First-principles data

| Compound | Space group | Case | Theory | Remark | Result |
|---|---|---|---|---|---|
| TaNiRhZn | I-4m2 | on the lattice of TaIrRhZn | DFT-PBEsol | - | density of states within about 0.2 eV of the Fermi level 0.812 states/eV per atom; mean Fermi velocity 1.974 10⁵ m/s; largest spin moment on one atom 0.000 μB; Drude plasma energy (along c) 2.839 eV; resistivity times mean free path, ρλ (along c) 18.76 10⁻¹⁶ Ω m² |
| Hf₃TaBi₂As₂ | P3m1, #156 | - | r2SCAN+SOC | - | density of states within about 0.2 eV of the Fermi level 0.360 states/eV per atom |
| Ti₄Mo | I4/m, #87 | - | DFT-PBEsol | - | density of states within about 0.2 eV of the Fermi level 1.555 states/eV per atom |
| Hg₂SeTe | Pmmn, #59 | on the lattice of Sn2SeTe | DFT-PBEsol | doubtful | density of states within about 0.2 eV of the Fermi level 0.621 states/eV per atom |
| Ru₂NiSnSi₂ | P4/mmm, #123 | on the lattice of Ru2NiGeSi2 | DFT-HSE06 | - | density of states within about 0.2 eV of the Fermi level 0.257 states/eV per atom; Poisson's ratio (Hill average) 0.376; longitudinal speed of sound in a polycrystal 6.638 km/s; transverse speed of sound in a polycrystal 2.960 km/s; elastic Debye temperature 431.8 K |
| LiY₂Cu₂ | P4/mbm, #127 | - | vdW-DF2 | doubtful | density of states within about 0.2 eV of the Fermi level 0.849 states/eV per atom |
| BaPt2P4 | Immm | - | DFT-HSE06 | - | density of states within about 0.2 eV of the Fermi level 0.162 states/eV per atom; shear modulus (Hill average) 49.86 GPa; Young's modulus (Hill average) 130.8 GPa; Poisson's ratio (Hill average) 0.312; longitudinal speed of sound in a polycrystal 4.822 km/s; transverse speed of sound in a polycrystal 2.521 km/s |
| BaCu2Al | P63/mmc | (10-10) surface, 7.4 Å film | DFT-HSE06 | - | density of states within about 0.2 eV of the Fermi level 0.445 states/eV per atom |
| YNiB₂ | Amm2, #38 | +2.25% uniaxial strain along [100] | DFT-PBEsol | - | density of states within about 0.2 eV of the Fermi level 0.659 states/eV per atom; mean Fermi velocity 2.559 10⁵ m/s; energy relative to the unstrained cell 3.406 meV/atom; uniaxial stress, positive in tension 3.614 GPa |
| FePd₄Ni₄ | C2/m, #12 | +1% biaxial strain in the (100) plane | DFT-HSE06 | doubtful: the cells may be in different spin or electronic states, so their differences needn't come from the stated change | density of states within about 0.2 eV of the Fermi level 0.303 states/eV per atom; spin polarisation near the Fermi level -47.66 %; largest spin moment on one atom 3.613 μB |
| Ti2NbC2N | I4mm | - | vdW-DF3-opt2 | - | density of states within about 0.2 eV of the Fermi level 0.360 states/eV per atom |
| V₃RhPt₄ | Amm2, #38 | at 4 GPa | OFR2 | - | density of states within about 0.2 eV of the Fermi level 1.010 states/eV per atom |
| ZnGeSi₂N₄ | I4̄, #82 | - | DFT-PBEsol | - | density of states within about 0.2 eV of the Fermi level 0.110 states/eV per atom |
| ZnMg₃ | P6̄m2, #187 | - | BEEF-vdW | - | density of states within about 0.2 eV of the Fermi level 0.382 states/eV per atom; mean Fermi velocity 9.090 10⁵ m/s; Drude plasma energy (mean over directions) 7.429 eV; Drude plasma energy (in the basal plane) 7.245 eV; Drude plasma energy (along c) 7.783 eV; resistivity times mean free path, ρλ (mean over directions) 9.994 10⁻¹⁶ Ω m² |
| barium silicide (BaSi₂) | P6₃mc, #186 | - | DFT-r2SCAN | - | density of states within about 0.2 eV of the Fermi level 0.155 states/eV per atom; Drude plasma energy (in the basal plane) 1.755 eV; Drude plasma energy (along c) 1.715 eV; resistivity times mean free path, ρλ (mean over directions) 76.67 10⁻¹⁶ Ω m²; resistivity times mean free path, ρλ (in the basal plane) 75.17 10⁻¹⁶ Ω m²; resistivity times mean free path, ρλ (along c) 79.86 10⁻¹⁶ Ω m² |
| La₂PdPt | Amm2, #38 | on the lattice of La2PdCu | DFT-HSE06 | - | density of states within about 0.2 eV of the Fermi level 0.621 states/eV per atom; mean Fermi velocity 5.724 10⁵ m/s |
| MgCuZnCdSe₄ | I4̄, #82 | - | DFT-HSE06 | - | density of states within about 0.2 eV of the Fermi level 0.571 states/eV per atom |
| BaSrNb₂O₆ | Fm3̄m, #225 | at 7.5 GPa | AM05 | - | density of states within about 0.2 eV of the Fermi level 0.223 states/eV per atom |
| Li₅Pd | P6̄2m, #189 | - | HISS+SOC | - | density of states within about 0.2 eV of the Fermi level 0.297 states/eV per atom |
| TiTa2C3 | Immm | on the lattice of HfTa2C3 | TM | - | density of states within about 0.2 eV of the Fermi level 0.320 states/eV per atom |
| Pd8AgZn2 | Immm | (001) surface, 11.9 Å film | r2SCAN+SOC | - | density of states within about 0.2 eV of the Fermi level 0.867 states/eV per atom |
| V7Mo | P4/mmm | on the lattice of Nb7Mo | DFT-r2SCAN | - | density of states within about 0.2 eV of the Fermi level 2.102 states/eV per atom |
| HfPt₂ | I4/mmm, #139 | - | r2SCAN+D3(BJ)+SOC | - | density of states within about 0.2 eV of the Fermi level 0.595 states/eV per atom; mean Fermi velocity 3.703 10⁵ m/s |
| NbTa₂W₃ | Amm2, #38 | - | DFT-HSE06 | - | density of states within about 0.2 eV of the Fermi level 0.629 states/eV per atom |
| CaCu | P6₃/mmc, #194 | on the lattice of SrCu | DFT-HSE06 | - | density of states within about 0.2 eV of the Fermi level 0.486 states/eV per atom |
| Zr₃O | P6₃22, #182 | - | BEEF-vdW | - | density of states within about 0.2 eV of the Fermi level 0.699 states/eV per atom |
| copper germanium sulphide (Cu₂GeS₃) | Imm2, #44 | - | TM | - | density of states within about 0.2 eV of the Fermi level 0.075 states/eV per atom |
| 1T-WS2 | P-3m1 | - | rev-vdW-DF2 | - | density of states within about 0.2 eV of the Fermi level 0.414 states/eV per atom; mean Fermi velocity 4.345 10⁵ m/s |
| (110)-oriented Sc₃Rh₂Ag surface | P4/mmm, #123 | 9.0 Å film | r2SCAN+D3(BJ)-ATM | - | density of states within about 0.2 eV of the Fermi level 0.626 states/eV per atom |
| HfOsP | P6̄2m, #189 | - | DFT-r2SCAN | - | density of states within about 0.2 eV of the Fermi level 0.540 states/eV per atom |
| Ni₃AlSn₂ | P4/mmm, #123 | at 2.5 GPa | WC | - | density of states within about 0.2 eV of the Fermi level 0.339 states/eV per atom |
| Ti6ZnSn2 | P-62m | - | HSE12s | - | density of states within about 0.2 eV of the Fermi level 0.738 states/eV per atom |